DFT results

According to r2SCAN+U, Cs2UBr6 (Fm-3m) has a magnetisation of 0.066 T.
At the r2SCAN meta-GGA level, BaFeAsO (P4/nmm) (remark: has imaginary modes; without LO-TO splitting) shows a highest zone-center phonon of 406 cm-1.
At the r2SCAN meta-GGA level, Sc5SnS4 (I4/m) shows a theoretical band gap of 0.00 eV.
According to r2SCAN meta-GGA, Ca3IrSn3 (C2/m) has a states at the Fermi level per eV per atom of its element (Ca 3d) of 0.31, a states at the Fermi level per eV per atom of its element (Ir 5d) of 0.67, a states at the Fermi level per eV per atom of its element (Sn 5s) of 0.027 and a states at the Fermi level per eV per atom of its element (Sn 5p) of 0.42.
According to optB88-vdW, Ag2CS3 (P21/m) has a formation energy of 0.02 eV/atom.
At the r2SCAN+SOC level, electron carriers in Ga(NH3)F3 (Aem2) shows a Seebeck coefficient at 600 K (doping 1e+18 per cm³) of -503 μV/K, a Seebeck coefficient at 600 K (doping 1e+19 per cm³) of -307 μV/K and a Seebeck coefficient at 600 K (doping 1e+20 per cm³) of -130 μV/K.
According to DFT (PBEsol), KCdP (P4/nmm) has a lowest optical phonon at the zone centre (negative if imaginary) of 90.51 cm⁻¹.
According to r2SCAN+SOC, a (10-11)-oriented surface of SrO (strontium oxide) (P63/mmc) (9.0 Å film) has a surface electron affinity of 2.44 eV. When SrO (Fm-3m) is measured, the surface electron affinity is 1 eV.
According to r2SCAN+U+rVV10, Mn2(OH)2BrCl (P3m1) has a hole mass (in the ab plane) of 2.2 m_e.
At the r2SCAN meta-GGA level, ZnAl4O7 (C2/c) shows a mean Bader basin volume (Zn) of 10.1 Å³, a mean Bader basin volume (Al) of 3.5 Å³ and a mean Bader basin volume (O) of 16.0 Å³.
According to r2SCAN meta-GGA, BaSr14Mg (Amm2) (remark: metallic, and in good metals electrons carry most of the heat) has a bulk over shear modulus of 2.14, a longitudinal sound speed of 2.70 km/s, a transverse sound speed of 1.45 km/s, a mean sound speed of 1.62 km/s, a Debye temperature of 127 K and a minimum lattice thermal conductivity of 0.22 W/(m K).
According to r2SCAN meta-GGA, K3Tm(PO4)2 (P21/m) has a mean Bader basin volume (K) of 17.7 Å³, a mean Bader basin volume (Tm) of 12.2 Å³, a mean Bader basin volume (P) of 2.7 Å³ and a mean Bader basin volume (O) of 15.0 Å³.
At the DFT-LDA level, LaYMn2Al6 (Fm-3m) shows a density of states within about 0.2 eV of the Fermi level of 0.379 states/eV per atom.
According to r2SCAN meta-GGA, Ag2CuPSe4 (I-4) has a gap slope with pressure of 40.4 meV/GPa, a theoretical gap slope with log volume of -2.32 eV, a theoretical least direct gap slope with log volume of -2.32 eV and a hydrostatic bulk modulus of 57.5 GPa.
According to r2SCAN with HSE06 band edges, C on O's site in Y3O4Br (Cmcm) (site 8f at 0 0.27 0.09, in the growth that favours it most) (remark: further charges may be stable) has a formation energy with Fermi level in mid gap of 3.44 eV.
At the r2SCAN+D3 level, amorphous Si12Ge8Se56.8S23.2 (remark: a learned potential made the glass) shows a formation energy of -0.196 eV/atom.
At the r2SCAN+rVV10 level, Ni(100) (Fm-3m) with a CuS2(100) (Pa-3) overlayer shows a work of separation of 2.82 J/m², a shortest distance across of 2.14 Å and a contact potential of 0.11 eV.
At the r2SCAN meta-GGA level, Pb2ZnTeO6 (C2/m) shows an electron density of states mass of 0.54 m_e, an effective density of conduction states at 300 K of 1e+19 per cm³, a distance to the next conduction band of 4.53 eV, a hole mass of 1.7 m_e, a hole density of states mass of 4.8 m_e and an effective density of valence states at 300 K of 2.7e+20 per cm³.
At the r2SCAN+U level, BaAcCrO4 (I4mm) shows an electron effective mass of 0.56 m_e.
At the r2SCAN+SOC level, electron carriers in BiSiTe3 (P-31m) (remark: The undoped crystal's own electrons and holes change the coefficient by 10 μV/K or more up to 10¹⁸ per cm³ at 600 K and up to 10¹⁹ at 900 K, and the second set's often at heavier doping and lower temperature too. Those values hang on the gap, and on giving electrons and holes the same relaxation time. r2SCAN usually makes a gap too narrow. HSE06 gives these bands a gap of 0.34 eV) shows a highest power factor over relaxation time (300 K) of 7.0 ×10¹⁰ W/(m K² s), a highest power factor over relaxation time (600 K) of 16 ×10¹⁰ W/(m K² s) and a highest power factor over relaxation time (900 K) of 25 ×10¹⁰ W/(m K² s).
According to r2SCAN+rVV10, a (110)-oriented surface of La2InGe2 (P4/mbm) has a work function of 3.29 eV.
At the r2SCAN meta-GGA level, wurtzite beryllium telluride shows a volume of 22.6 Å³/atom.
At the HSE06 hybrid DFT level, DyWO4Cl (C2/m) (remark: 4f levels left out) shows a theoretical band gap of 4.48 eV.
According to vdW-DF3-opt1, KAuCdS2 (P2/c) (+1% uniaxial strain along [100]) has a theoretical band gap of 1.89 eV.